Formula; Symmetry; Theory; Energy separation ΔE to the next valence band [eV]
BaSrTi2O6; P4/mmm; DFT-r2SCAN; 0.00
Na3CoN6O12; No. 148; r2SCAN+U; 0.00
CaBiBF10; No. 14; DFT-r2SCAN; 0.00
SnDyRbCl6; No. 149; r2SCAN+rVV10; 1.46
CdGe3Br8; No. 166; r2SCAN+rVV10; 0.00
Ag2K2GeBr6; No. 12; r2SCAN+rVV10; 0.56
Ca2SnO2Se2; C2/m; DFT-r2SCAN; 0.28
Rb2KInCl4; P2/m; r2SCAN+rVV10; 1.86